- Na2Ge3P3 (space group C2/m), Ge vacancy, site 4i at 0.33 0 0.24, in the growth that favours it most: r2SCAN with HSE06 band edges (remark: further charges may be stable) formation energy for EF in the middle of the band gap 1.45 eV
- Ba13Sn8Si6As22 (space group I-42m, tetragonal), K_Ba defect, under growth conditions most conducive to the defect, on the 2a site at (0, 0, 0): r2SCAN+rVV10 with HSE06 band edges formation energy for EF in the middle of the band gap 0.09 eV
- YMo2SbO9 (space group C2/c, monoclinic), Zr_Y defect, at (0, 0.67, 0.25), Wyckoff 4e, for the growth condition that minimizes the defect's E_f: r2SCAN with HSE06 band edges (remark: further charges may be stable) formation energy for EF in the middle of the band gap 0.17 eV
- LaCuHf2N4 (space group Cmcm), Zr on La's site, in equilibrium with the phases into which the crystal would decompose: r2SCAN with HSE06 band edges (remark: further charges may be stable) formation energy for EF in the middle of the band gap 1.58 eV